{"formula": "orthorhombic Ga4Zn2Ba3", "sg": "Cmmm", "case": "spin-orbit: if heavy", "xc": "isotropic Eliashberg theory in r2SCAN", "isotropic Eliashberg Tc [K]": 1.9}